Computed values

compound  system  functional  work function Φ [eV]
cubic Laves phase HfZn$_{2}$  (110) face, a half layer of Zn termination above HfZn  DFT-r2SCAN  4.31